Crystal, Symmetry, System, Method, Result
Hf5Au, P4/mmm, -, vdW-DF3-opt1, lowest optical phonon frequency at Γ (imaginary shown as negative) 62.08 1/cm
YAl2Ge, P4/mmm, -, DFT-r2SCAN, principal EFG component Vzz at the Ge site 14.1 ×10²¹ V/m²; EFG asymmetry (Ge) 0.00; magnitude of the Ge quadrupole coupling constant 66.7 MHz; highest zero-field quadrupole resonance frequency of the Ge nuclei 11.1 MHz
W2SeS3, Pm, "neutral S vacancy, site 1b at 0.33 0.5 0.24, S-rich", r²SCAN+rVV10, ΔEf 3.2 eV
La8As3Te4S, R-3m, -, r²SCAN+rVV10, La 5d PDOS per atom integrated over occupied states 2.1; La 4f PDOS per atom integrated over occupied states 0.2; centroid of the occupied La 4f PDOS (EF = 0) -2.25 eV; As 4s PDOS per atom integrated over occupied states 1.4; centroid of the occupied As 4s PDOS (EF = 0) -10.62 eV; As 4p PDOS per atom integrated over occupied states 3.7